{"formula": "Sr3PBi", "sg": "No. 187", "xc": "DFT-PBE", "unit cell volume (5 atoms) [Å³]": 217.2, "volume per atom [Å³]": 43.44}
{"formula": "WSeTe", "sg": "No. 186", "xc": "PBE+D3(BJ)", "unit cell volume (Z = 2) [Å³]": 131.5}
{"formula": "La8AgZn2", "sg": "C2/m", "xc": "DFT-r2SCAN", "volume of the unit cell (22 atoms) [Å³]": 692.6}
{"formula": "Ce3Ga3Ge2O10S3", "sg": "P-62c", "xc": "DFT-r2SCAN", "unit cell volume (Z = 2) [Å³]": 658.6}
{"formula": "ordered ZrMoI2.5Cl4.5", "sg": "No. 1", "xc": "r²SCAN+U", "unit cell volume [Å³]": 643.7, "number of atoms in the cell": 18}
{"formula": "Al4AsP3", "sg": "No. 215", "xc": "DFT-PBE", "conventional cell volume [Å³]": 172.4, "number of formula units Z": 1}
{"formula": "BaLaNi2N2", "sg": "No. 26", "xc": "DFT-r2SCAN", "conventional cell volume [Å³]": 215.8, "number of formula units Z": 2, "volume per atom [Å³]": 17.98}
{"formula": "CsNaLiSb", "sg": "No. 160", "xc": "OFR2", "conventional cell volume (hexagonal axes, 12 atoms) [Å³]": 442.2}
{"formula": "Heusler Ru2TiAl", "xc": "DFT-r2SCAN", "cell volume [Å³]": 221.8, "number of formula units Z": 4, "volume per atom [Å³]": 13.86}
{"formula": "K2SrCeF8", "sg": "No. 119", "xc": "DFT-r2SCAN", "cell volume V [Å³]": 393.4, "number of atoms in the cell": 24}
{"formula": "PtPdSi", "sg": "No. 216", "xc": "DFT-PBE", "volume of the conventional unit cell (Z = 4) [Å³]": 188.3, "volume per atom [Å³]": 15.69}
{"formula": "Cu5Sn", "sg": "No. 155", "xc": "mBEEF", "unit cell volume (hexagonal axes) [Å³]": 234.3, "number of atoms in the cell": 18, "volume per atom [Å³]": 13.01}
{"formula": "PbP", "sg": "P-3m1", "xc": "r²SCAN+D3(BJ)", "cell volume V [Å³]": 95.03, "number of atoms in the cell": 4}
{"formula": "cubic Mg2Ge", "xc": "DFT (LDA)", "volume of the unit cell [Å³]": 249.3, "number of formula units Z": 4}
{"formula": "MgSbTe", "sg": "Cm", "xc": "r²SCAN+rVV10", "cell volume (12 atoms) [Å³]": 390.4}
{"formula": "Ir3Ru", "sg": "No. 44", "xc": "PET-OMAD-S (machine-learned potential)", "unit cell volume (8 atoms) [Å³]": 110.7}
{"formula": "Y3Co", "sg": "No. 63", "xc": "DFT-r2SCAN", "unit cell volume [Å³]": 421.2, "number of atoms in the cell": 16}
{"formula": "Cu", "sg": "No. 225", "xc": "PET-OMat-S (machine-learned potential)", "volume of the unit cell (4 atoms) [Å³]": 47.13}
{"formula": "LaRu2AsP", "sg": "No. 107", "xc": "DFT-r2SCAN", "cell volume (10 atoms) [Å³]": 184.0, "volume per atom [Å³]": 18.40}
{"formula": "CrFe3As4", "sg": "No. 6", "xc": "DFT-r2SCAN", "cell volume V (8 atoms) [Å³]": 118.9, "volume per atom [Å³]": 14.86}
{"formula": "NbAg2", "sg": "No. 191", "xc": "DFT-HSE06", "volume of the conventional unit cell (Z = 1) [Å³]": 51.53}
{"formula": "LiCaCoF6", "sg": "No. 15", "xc": "r²SCAN+U", "volume of the unit cell (Z = 4) [Å³]": 438.1}
{"formula": "ordered Rb0.5K0.5O", "sg": "No. 15", "xc": "DFT-r2SCAN", "conventional cell volume (16 atoms) [Å³]": 327.7, "volume per atom [Å³]": 20.48}
{"formula": "CdHg2Se3", "sg": "No. 156", "xc": "Stillinger-Weber (force field)", "unit cell volume (Z = 1) [Å³]": 168.0}
{"formula": "β-SnS", "xc": "r²SCAN+rVV10", "volume of the unit cell (8 atoms) [Å³]": 190.9, "volume per atom [Å³]": 23.86}
{"formula": "RhVS4", "sg": "No. 13", "xc": "r²SCAN+rVV10", "unit cell volume [Å³]": 219.1, "number of atoms in the cell": 12}
{"formula": "SnIrS4", "sg": "No. 10", "xc": "r²SCAN+rVV10", "conventional cell volume [Å³]": 122.1, "number of formula units Z": 1}
{"formula": "Rb3TeH", "sg": "Pm-3m", "xc": "WC", "cell volume (Z = 1) [Å³]": 167.5}
{"formula": "Pb2Nb2O3(SeO3)4", "sg": "No. 15", "xc": "B3LYP", "cell volume V [Å³]": 1529, "number of formula units Z": 4}
{"formula": "BaCu2Si", "sg": "No. 194", "xc": "r²SCAN+rVV10", "unit cell volume [Å³]": 167.3, "number of formula units Z": 2}
{"formula": "Zr5Nb3", "sg": "No. 123", "xc": "DFT-r2SCAN", "volume of the conventional unit cell (8 atoms) [Å³]": 168.2}
{"formula": "ordered CdAl0.5In1.5Se4", "sg": "No. 166", "xc": "MACE-MPA-0+D3(BJ) (machine-learned potential)", "unit cell volume (hexagonal axes) [Å³]": 1067, "number of atoms in the cell": 42}